First-principles data

compound & space group & method & remark & result & measured \\
\hline
Ni₈Cd & I4/mmm & PBEsol+DMFT & - & electronic heat capacity coefficient γ 147.06 mJ/(mol K²) & - \\
MgPt2Ga & I4/mmm & r2SCAN meta-GGA & - & energy above hull 20 meV/atom; cohesive energy 4.78 eV/atom; states at Fermi level 0.20 per eV per atom; unenhanced Sommerfeld coefficient 1.84 mJ/(mol K²); density 13.46 g/cm³; formation energy with spin-orbit coupling -0.766 eV/atom & - \\
TaNiAl2 & P4/mmm & PBEsol+DMFT & - & electronic heat capacity coefficient γ 4.784 mJ/(mol K²) & - \\
HfAuIn & F-43m & DFT (PBEsol) & - & lowest optical phonon at the zone centre (negative if imaginary) 139.1 cm⁻¹; mean linear thermal expansion coefficient at 300 K 8.141 10⁻⁶/K; mean Grüneisen parameter at 300 K 1.684; heat capacity at constant pressure at 300 K 73.32 J/(mol K); entropy at 298.15 K 118.71 J/(mol K) & - \\
Zn₂SnO₄ & P4₁22 & r2SCAN meta-GGA & - & isochoric heat capacity (50 K) 20.3 J/(mol K); isochoric heat capacity (100 K) 56.7 J/(mol K); isochoric heat capacity (200 K) 109.9 J/(mol K); isochoric heat capacity (298 K) 137.2 J/(mol K); isochoric heat capacity (600 K) 163.1 J/(mol K); isochoric heat capacity (1000 K) 170.1 J/(mol K) & - \\
InCl₂ & Pnna & r2SCAN+rVV10 & - & vibrational entropy (50 K) 34.8 J/(mol K); vibrational entropy (100 K) 68.7 J/(mol K); vibrational entropy (200 K) 111.9 J/(mol K); vibrational entropy (298 K) 139.5 J/(mol K); vibrational entropy (600 K) 190.5 J/(mol K); vibrational entropy (1000 K) 228.3 J/(mol K) & - \\
Li₂Y₂Ge₃ & Cmcm & r2SCAN meta-GGA & - & energy above hull 0.0 meV/atom; cohesive energy 4.05 eV/atom; states at Fermi level 0.20 per eV per atom; unenhanced Sommerfeld coefficient 3.36 mJ/(mol K²); density 5.08 g/cm³ & - \\
La₂CuSi₃ & Imm2 & r2SCAN meta-GGA & - & energy above hull 49 meV/atom; cohesive energy 5.06 eV/atom; states at Fermi level 0.46 per eV per atom; unenhanced Sommerfeld coefficient 6.54 mJ/(mol K²); density 5.52 g/cm³ & - \\
brownmillerite Ca₂Al₂O₅ & - & r2SCAN meta-GGA & - & density at 300 K 3.45 g/cm³; static bulk modulus 155 GPa; bulk modulus at 0 K 150 GPa; bulk modulus at 300 K 147 GPa; heat capacity at constant pressure at 300 K 166.5 J/(mol K); specific heat at 300 K 0.778 J/(g K) & density = 3480 kg/m³ (orthorhombic, prepared at 2500 MPa, X-ray density) \\
Pr3Sb5O12 & I-43m & r2SCAN meta-GGA & - & vibrational entropy (50 K) 50 J/(mol K); vibrational entropy (100 K) 152 J/(mol K); vibrational entropy (200 K) 342 J/(mol K); vibrational entropy (298 K) 494 J/(mol K); vibrational entropy (600 K) 804 J/(mol K); vibrational entropy (1000 K) 1050 J/(mol K) & - \\
L12 Pt₃Pb & Pm3̄m & a learned potential, harmonic, at constant volume, without any electrons' part, on a structure that the potential relaxed and DFT didn't & - & harmonic heat capacity at 298 K by a learned potential 97.6 J/(mol K) & - \\
La₂Fe & Pnma & r2SCAN meta-GGA & - & energy above hull 205 meV/atom; cohesive energy 3.97 eV/atom; states at Fermi level 0.83 per eV per atom; unenhanced Sommerfeld coefficient 5.85 mJ/(mol K²); density 6.55 g/cm³ & - \\
amorphous Si88B6Ca6 oxynitride with 68% N & - & r2SCAN+rVV10 & a learned potential made the glass & vibrational entropy at 300 K 1.35 k_B per atom; zero-point energy 109 meV/atom & - \\
Rb2BiMoO4(PO4) & Ibca & r2SCAN meta-GGA & - & vibrational entropy (50 K) 53 J/(mol K); vibrational entropy (100 K) 134 J/(mol K); vibrational entropy (200 K) 257 J/(mol K); vibrational entropy (298 K) 348 J/(mol K); vibrational entropy (600 K) 538 J/(mol K); vibrational entropy (1000 K) 694 J/(mol K) & - \\
ZrSnSe₄ & Imm2 & r2SCAN+rVV10 & - & isochoric heat capacity (50 K) 58.8 J/(mol K); isochoric heat capacity (100 K) 107.4 J/(mol K); isochoric heat capacity (200 K) 136.2 J/(mol K); isochoric heat capacity (298 K) 143.4 J/(mol K); isochoric heat capacity (600 K) 148.2 J/(mol K); isochoric heat capacity (1000 K) 148.8 J/(mol K) & - \\
BaLa2Sc2O7 & P42/mnm & r2SCAN meta-GGA & - & isochoric heat capacity (50 K) 47 J/(mol K); isochoric heat capacity (100 K) 119 J/(mol K); isochoric heat capacity (200 K) 209 J/(mol K); isochoric heat capacity (298 K) 248 J/(mol K); isochoric heat capacity (600 K) 284 J/(mol K); isochoric heat capacity (1000 K) 294 J/(mol K) & - \\